Calculated properties

chalcopyrite AgGaSe2 (I-42d) / r²SCAN / mean linear expansion coefficient α at 100 K 3.5 ×10⁻⁶ K⁻¹ / mean linear expansion coefficient α at 200 K 6.2 ×10⁻⁶ K⁻¹ / mean linear expansion coefficient α at 300 K 6.9 ×10⁻⁶ K⁻¹ / mean linear expansion coefficient α at 400 K 7.2 ×10⁻⁶ K⁻¹ / mean linear expansion coefficient α at 500 K 7.3 ×10⁻⁶ K⁻¹ / mean linear expansion coefficient α at 700 K 7.5 ×10⁻⁶ K⁻¹; vs lab value: linear thermal expansion coefficient 6.5 10⁻⁶/K (chalcopyrite, 301 K, average over axes, X-ray powder diffraction)
MgHgSi2As4 (I-4) / r²SCAN / mean linear expansion coefficient α at 100 K 2.2 ×10⁻⁶ K⁻¹ / mean linear expansion coefficient α at 200 K 4.9 ×10⁻⁶ K⁻¹ / mean linear expansion coefficient α at 300 K 6.0 ×10⁻⁶ K⁻¹ / mean linear expansion coefficient α at 400 K 6.4 ×10⁻⁶ K⁻¹ / mean linear expansion coefficient α at 500 K 6.6 ×10⁻⁶ K⁻¹ / mean linear expansion coefficient α at 700 K 6.8 ×10⁻⁶ K⁻¹
tetragonal ordered Sn₀.₂₅Ge₀.₇₅ (P-4m2, No. 115) / r²SCAN / mean linear expansion coefficient α at 100 K 3.4 ×10⁻⁶ K⁻¹ / mean linear expansion coefficient α at 200 K 6.0 ×10⁻⁶ K⁻¹ / mean linear expansion coefficient α at 300 K 6.8 ×10⁻⁶ K⁻¹ / mean linear expansion coefficient α at 400 K 7.1 ×10⁻⁶ K⁻¹ / mean linear expansion coefficient α at 500 K 7.3 ×10⁻⁶ K⁻¹ / mean linear expansion coefficient α at 700 K 7.4 ×10⁻⁶ K⁻¹
rhombohedral Ba1 Ni4 O8 (R-3m, No. 166) / r2SCAN+U / mean linear expansion coefficient α at 1000 K 7.9 ×10⁻⁶ K⁻¹ / mean linear expansion coefficient α at 1300 K 8.0 ×10⁻⁶ K⁻¹
α-Ta5Si3 (I4/mcm) / r²SCAN / mean linear expansion coefficient α at 1000 K 6.5 ×10⁻⁶ K⁻¹ / mean linear expansion coefficient α at 1300 K 6.5 ×10⁻⁶ K⁻¹
orthorhombic Co1 O3 Y1 (Pnma, No. 62) / r2SCAN+U / mean linear expansion coefficient α at 1000 K 8.6 ×10⁻⁶ K⁻¹ / mean linear expansion coefficient α at 1300 K 8.7 ×10⁻⁶ K⁻¹
PtGe2 (Pnnm) / r²SCAN / mean linear expansion coefficient α at 100 K 10.4 ×10⁻⁶ K⁻¹ / mean linear expansion coefficient α at 200 K 13.4 ×10⁻⁶ K⁻¹ / mean linear expansion coefficient α at 300 K 14.2 ×10⁻⁶ K⁻¹ / mean linear expansion coefficient α at 400 K 14.6 ×10⁻⁶ K⁻¹
stannite Cu2ZnSiTe4 (I-42m) / r2SCAN+rVV10 / mean linear expansion coefficient α at 100 K 5.4 ×10⁻⁶ K⁻¹ / mean linear expansion coefficient α at 200 K 8.3 ×10⁻⁶ K⁻¹ / mean linear expansion coefficient α at 300 K 9.1 ×10⁻⁶ K⁻¹ / mean linear expansion coefficient α at 400 K 9.4 ×10⁻⁶ K⁻¹ / mean linear expansion coefficient α at 500 K 9.5 ×10⁻⁶ K⁻¹ / mean linear expansion coefficient α at 700 K 9.7 ×10⁻⁶ K⁻¹
antimonselite (Sb₂Se₃) / r2SCAN+rVV10 / mean linear expansion coefficient α at 100 K 14.2 ×10⁻⁶ K⁻¹ / mean linear expansion coefficient α at 200 K 15.2 ×10⁻⁶ K⁻¹ / mean linear expansion coefficient α at 300 K 15.4 ×10⁻⁶ K⁻¹ / mean linear expansion coefficient α at 400 K 15.4 ×10⁻⁶ K⁻¹ / mean linear expansion coefficient α at 500 K 15.5 ×10⁻⁶ K⁻¹ / mean linear expansion coefficient α at 700 K 15.5 ×10⁻⁶ K⁻¹
langasite-type Sr₃Fe₃NbSi₂O₁₄ / r2SCAN+U / mean linear expansion coefficient α at 1300 K 7.9 ×10⁻⁶ K⁻¹
T′-La₂CuO₄ / r²SCAN / mean linear expansion coefficient α at 1000 K 12.8 ×10⁻⁶ K⁻¹